Simulation summary

HSE06 on a learned potential's paths predicts that oxygen diffusion via vacancies in rhombohedral barium titanium oxide (ion charge: -2, path: the easiest) has an activation energy for migration of 0.47 eV.
RPA+ on HSE06's orbitals predicts that interstitial nitrogen (N_i) diffusion in indium(III) phosphide (InP) (zinc-blende, q = +1, unpaired electrons: 2) (remark: If the spin changes on the way, to 0 unpaired electrons, the barrier in r2SCAN could be as low as 1.08 eV; If the spin changes on the way, to 0 unpaired electrons, the barrier in HSE06 could be as low as 1.18 eV; The program warned of gap_may_close) has a migration energy for three-dimensional diffusion of 1.65 eV.
RPA+ on r2SCAN's orbitals predicts that interstitial hafnium (Hf_i) diffusion in silicon carbide (SiC) (4H, q = 0) (remark: The lowest form's or the saddle's largest moves, in the smaller cell and then in HSE06, add up to over 0.8 Å, so HSE06's value is less sure; this method missed its lab check) has a (0 0 1) in-plane migration barrier of 1.75 eV.